crystal  space group  theory  remark  result
Al7P6Sb  Cm  DFT-PBEsol  -  volume of the unit cell 602.8 Å³; number of formula units Z 2
La₂ZnGe₃  #69  DFT (r2SCAN)  -  volume of the unit cell (Z = 8) 1111 Å³
fcc Au  -  DFT-PBEsol  -  volume of the unit cell 67.74 Å³; number of atoms in the cell 4
MoNi  #51  DFT-PBEsol  -  volume of the unit cell 50.76 Å³; number of atoms in the cell 4; volume per atom 12.69 Å³
Ba₃SrN₂Br₂  #6  DFT-PBEsol  -  volume of the unit cell 216.9 Å³; number of formula units Z 1
Sc₆Sn₂C  #225  hybrid DFT (HSE06)  -  volume of the unit cell (Z = 4) 740.9 Å³; volume per atom 20.58 Å³
BaSrRhNiO6  F-43m  AM05  doubtful: the run may have ended in a false, metastable or unconverged electronic or spin state  volume of the unit cell (Z = 4) 475.4 Å³; volume per atom 11.89 Å³
ScCoSi  #62  DFT (r2SCAN)  -  volume of the unit cell 174.1 Å³; number of formula units Z 4